LaNi2Ge2 (I4/mmm) by PBEsol -> unit-cell volume 168.8 Å³, number of formula units Z 2, volume per atom 16.88 Å³
Al₄Ag (I4/m) by r2SCAN -> unit cell volume (Z = 2) 163.7 Å³